Within r2SCAN+rVV10, β-PtI2 (space group P21/c) is found to have a total spin moment of 0.00 μB per formula unit. Lu8Sc7In4HfN20 (space group R3m) was studied in r2SCAN, where its total spin moment equals 0.00 μB per formula unit. Within HSE06, CuF3 (space group R-3c) is found to have a total spin moment of 0.00 μB per formula unit. BaMgMnBi2 (space group P3m1) was studied in r2SCAN, where its total spin moment equals 0.00 μB per formula unit. PaIr (space group Cmcm) was studied in r2SCAN, where its total spin moment equals 0.00 μB per formula unit. Mg2MnI3Br3 (space group P1) was studied in HSE06 (remark: another spin order may be lower), where its total spin moment equals 5.00 μB per formula unit. Within r2SCAN+rVV10, RhAsSe (space group P213) is found to have a total spin moment of 0.00 μB per formula unit. Within vdW-DF-C09, FePSe4 (space group C2/m) (remark: another spin order may be lower) is found to have a total spin moment of 1.00 μB per formula unit. Within r2SCAN+rVV10, Mg2CdZn2Te5 (space group C2) is found to have a total spin moment of 0.00 μB per formula unit. As2Se5 (space group Ama2) was studied in r2SCAN+rVV10, where its total spin moment equals 0.00 μB per formula unit. MnV2As2O10 (space group Fdd2) was studied in r2SCAN (remark: another spin order may be lower), where its total spin moment equals 7.01 μB per formula unit. Ce2Ni5Cu5 (space group Pmmm) was studied in r2SCAN (remark: the magnetic order is undecided), where its total spin moment equals 0.68 μB per formula unit. Within rVV10, cubic perovskite KMnF3 (remark: in its own antiferromagnetic order) is found to have a total spin moment of 0.00 μB per formula unit. Within PBEsol, YCu2Er (space group Fm-3m) (remark: another spin order may be lower) is found to have a total spin moment of 2.56 μB per formula unit. ZrTi7Co5 (space group Imm2) was studied in r2SCAN, where its total spin moment equals 0.00 μB per formula unit. Within PBE, Zr2GaB2 (space group P-6m2) is found to have a total spin moment of 0.00 μB per formula unit. Os2Ta8V2O7 (space group Cmmm) was studied in PBE, where its total spin moment equals 0.00 μB per formula unit. Y3C3SCl (space group C2/m) was studied in r2SCAN+rVV10, where its total spin moment equals 0.00 μB per formula unit. rhombohedral CsGeI3 was studied in PBE, where its total spin moment equals 0.00 μB per formula unit. Within PBE+U, Ag2HgV2O7 (space group P-421m) is found to have a total spin moment of 0.00 μB per formula unit. Ta3AsSe2 (space group P-62m) was studied in PBEsol, where its total spin moment equals 0.00 μB per formula unit. Li2BiSBr3 (space group P3m1) was studied in r2SCAN+D4, where its total spin moment equals 0.00 μB per formula unit. Ag8In7IrTe8Se8 (space group C2) was studied in r2SCAN+rVV10, where its total spin moment equals 0.00 μB per formula unit. Within r2SCAN+rVV10, TlCd3TiTa3O14 (space group R-3m) is found to have a total spin moment of 0.00 μB per formula unit.